## antifluorite beryllium carbide
r2SCAN+rVV10 results
conventional cell volume: 80.52 Å³
number of atoms in the cell: 12
volume per atom: 6.710 Å³

## monoclinic SnGeSi10 [Cm]
MACE-MPA-0 (machine-learned potential) results
unit-cell volume (Z = 2): 523.2 Å³
volume per atom: 21.80 Å³

## monoclinic SnNa3Ge2P3 [Cm]
r2SCAN meta-GGA results
unit cell volume (18 atoms): 418.3 Å³

## monoclinic ordered Ti0.75Zr0.25O2 [Pm]
r2SCAN meta-GGA results
unit-cell volume (12 atoms): 211.6 Å³